DFT results

Task: estimate the PBEsol+DMFT result for CoNiInSb in Pmma.
Answer: electronic heat capacity coefficient γ 27.244 mJ/(mol K²)

Task: estimate the r²SCAN result for O4SSr in I41/amd, #141.
Answer: lowest optical phonon at the zone centre (negative if imaginary) 82.59 cm⁻¹, mean linear thermal expansion coefficient at 300 K 9.111 10⁻⁶/K, thermal expansion coefficient across the c axis at 300 K 8.848 10⁻⁶/K, thermal expansion coefficient along the c axis at 300 K 9.637 10⁻⁶/K, mean Grüneisen parameter at 300 K 0.955 and heat capacity at constant pressure at 300 K 100.86 J/(mol K)
Experimentally, O4SSr (celestine, Pnma) has a heat capacity of 104 J/(mol K) (291 to 324 K, mean over the temperature range).

Task: estimate the r²SCAN result for AlAu2La2 in C2/m, #12.
Answer: energy above hull 52 meV/atom, cohesive energy 4.46 eV/atom, states at Fermi level 0.83 per eV per atom, unenhanced Sommerfeld coefficient 9.80 mJ/(mol K²), density 9.19 g/cm³ and formation energy with spin-orbit coupling -0.831 eV/atom

Task: estimate the r2SCAN+rVV10 result for Bi4Pt3 in C2/m, #12.
Answer: energy above hull 25 meV/atom, cohesive energy 4.33 eV/atom, states at Fermi level 0.46 per eV per atom, unenhanced Sommerfeld coefficient 7.56 mJ/(mol K²), density 13.74 g/cm³ and formation energy with spin-orbit coupling -0.143 eV/atom

Task: estimate the r²SCAN result for ZrPdSn in F-43m.
Answer: vibrational entropy (50 K) 9.0 J/(mol K), vibrational entropy (100 K) 33.9 J/(mol K), vibrational entropy (200 K) 75.6 J/(mol K), vibrational entropy (298 K) 103.5 J/(mol K), vibrational entropy (600 K) 154.5 J/(mol K) and vibrational entropy (1000 K) 192.3 J/(mol K)

Q: What does r²SCAN give for PPdPt in Pnma, #62?
A: The energy above hull is 102 meV/atom, the cohesive energy is 4.82 eV/atom, the states at Fermi level is 0.34 per eV per atom, the unenhanced Sommerfeld coefficient is 2.40 mJ/(mol K²), the density is 12.2 g/cm³ and the formation energy with spin-orbit coupling is -0.412 eV/atom.

Q: What does r²SCAN give for Ba3O4Zn in R-3c, #167?
A: The vibrational entropy (50 K) is 30.4 J/(mol K), the vibrational entropy (100 K) is 91.2 J/(mol K), the vibrational entropy (200 K) is 188.0 J/(mol K), the vibrational entropy (298 K) is 256.0 J/(mol K), the vibrational entropy (600 K) is 387.2 J/(mol K) and the vibrational entropy (1000 K) is 487.2 J/(mol K).

Q: What does r2SCAN+rVV10 give for CuIn2SSe3 in P1, #1?
A: The energy above hull is 70 meV/atom, the cohesive energy is 3.45 eV/atom, the states at Fermi level is 0.73 per eV per atom, the unenhanced Sommerfeld coefficient is 12.04 mJ/(mol K²) and the density is 5.34 g/cm³.

Q: What does r²SCAN give for Cu2GeMnS4 in I-42m, #121?
A: The isochoric heat capacity (50 K) is 52.0 J/(mol K), the isochoric heat capacity (100 K) is 105.6 J/(mol K), the isochoric heat capacity (200 K) is 161.6 J/(mol K), the isochoric heat capacity (298 K) is 180.0 J/(mol K), the isochoric heat capacity (600 K) is 194.4 J/(mol K) and the isochoric heat capacity (1000 K) is 197.6 J/(mol K).

Q: What does r²SCAN give for N4ScTi2Zr in P2/m, #10?
A: The energy above hull is 42 meV/atom, the cohesive energy is 6.76 eV/atom, the states at Fermi level is 0.37 per eV per atom, the unenhanced Sommerfeld coefficient is 7.04 mJ/(mol K²) and the density is 5.66 g/cm³.

Task: estimate the r²SCAN result for N2S3Y4 in C2/m, #12.
Answer: isochoric heat capacity (50 K) 36.9 J/(mol K), isochoric heat capacity (100 K) 101.7 J/(mol K), isochoric heat capacity (200 K) 167.4 J/(mol K), isochoric heat capacity (298 K) 193.5 J/(mol K), isochoric heat capacity (600 K) 215.1 J/(mol K) and isochoric heat capacity (1000 K) 221.4 J/(mol K)

Task: estimate the r²SCAN result for S4Sb2Yb in Pnma, #62.
Answer: energy above hull 64 meV/atom, cohesive energy 3.58 eV/atom, states at Fermi level 0.72 per eV per atom, unenhanced Sommerfeld coefficient 11.90 mJ/(mol K²), density 5.34 g/cm³ and formation energy with spin-orbit coupling -0.874 eV/atom

Task: estimate the r²SCAN result for Ba2Ga3MgZn4 in P-4m2, #115.
Answer: energy above hull 53 meV/atom, cohesive energy 2.35 eV/atom, states at Fermi level 0.44 per eV per atom, unenhanced Sommerfeld coefficient 10.3 mJ/(mol K²) and density 5.64 g/cm³

Task: estimate the r²SCAN result for HfTiMnIn in P4mm.
Answer: cohesive energy 4.35 eV/atom, states at Fermi level 0.55 per eV per atom, unenhanced Sommerfeld coefficient 5.12 mJ/(mol K²), density 9.07 g/cm³ and formation energy with spin-orbit coupling -0.182 eV/atom

Task: estimate the r²SCAN result for Co2HfMg in P4/mmm, #123.
Answer: energy above hull 66 meV/atom, cohesive energy 4.54 eV/atom, states at Fermi level 0.29 per eV per atom, unenhanced Sommerfeld coefficient 2.76 mJ/(mol K²), density 8.84 g/cm³ and formation energy with spin-orbit coupling -0.164 eV/atom

Q: What does r2SCAN+rVV10 give for C12H16AgBF4N4O2 in P-4?
A: The isochoric heat capacity (50 K) is 132 J/(mol K), the isochoric heat capacity (100 K) is 228 J/(mol K), the isochoric heat capacity (200 K) is 340 J/(mol K), the isochoric heat capacity (298 K) is 428 J/(mol K), the isochoric heat capacity (600 K) is 640 J/(mol K) and the isochoric heat capacity (1000 K) is 788 J/(mol K).

Q: What does r2SCAN+rVV10 give for As2PSb in Pm, #6?
A: The vibrational entropy (50 K) is 24.0 J/(mol K), the vibrational entropy (100 K) is 58.0 J/(mol K), the vibrational entropy (200 K) is 110.8 J/(mol K), the vibrational entropy (298 K) is 146.8 J/(mol K), the vibrational entropy (600 K) is 214.0 J/(mol K) and the vibrational entropy (1000 K) is 264.4 J/(mol K).

Q: What does r2SCAN+DMFT at 600 K with a fixed double counting give for Co3W in P-6m2, #187?
A: The magnetic ions' share of the states at the poorer edge of the gap by DMFT, taken as 0 if there is no gap or a wide band sets it is 0.00 % and the electronic heat capacity coefficient by DMFT is 32 mJ/(mol K²).

Q: What does r²SCAN give for Au2InMg2Sr in P-3m1, #164?
A: The energy above hull is 69 meV/atom, the cohesive energy is 2.98 eV/atom, the states at Fermi level is 0.36 per eV per atom, the unenhanced Sommerfeld coefficient is 5.16 mJ/(mol K²), the density is 7.62 g/cm³ and the formation energy with spin-orbit coupling is -0.575 eV/atom.

Q: What does r²SCAN give for CuLa2Rh in P21/m, #11?
A: The energy above hull is 16 meV/atom, the cohesive energy is 4.79 eV/atom, the states at Fermi level is 0.74 per eV per atom, the unenhanced Sommerfeld coefficient is 7.00 mJ/(mol K²) and the density is 7.57 g/cm³.

Task: estimate the r2SCAN+rVV10 result for Cs2AgInCl6 double perovskite in Fm-3m.
Answer: isochoric heat capacity (50 K) 127 J/(mol K), isochoric heat capacity (100 K) 193 J/(mol K), isochoric heat capacity (200 K) 231 J/(mol K), isochoric heat capacity (298 K) 241 J/(mol K), isochoric heat capacity (600 K) 247 J/(mol K) and isochoric heat capacity (1000 K) 249 J/(mol K)

Task: estimate the PET-OMAD-S (machine-learned potential) result for chalcopyrite MgP2Sn.
Answer: mean linear thermal expansion coefficient at 300 K 3.896 10⁻⁶/K, mean Grüneisen parameter at 300 K 0.460, heat capacity at constant pressure at 300 K 88.92 J/(mol K) and entropy at 298.15 K 114.92 J/(mol K)

Q: What does r2SCAN+rVV10 give for Bi4In4Sn in I4/m, #87?
A: The energy above hull is 131 meV/atom, the cohesive energy is 2.60 eV/atom, the states at Fermi level is 0.56 per eV per atom, the unenhanced Sommerfeld coefficient is 11.88 mJ/(mol K²), the density is 9.09 g/cm³ and the formation energy with spin-orbit coupling is 0.086 eV/atom.

Task: estimate the r2SCAN, quasi-harmonic to first order, at constant pressure, with the electrons' part, if any result for Al5O12Sc3 in Ia-3d, #230.
Answer: heat capacity at constant pressure at 300 K by r2SCAN 346 J/(mol K)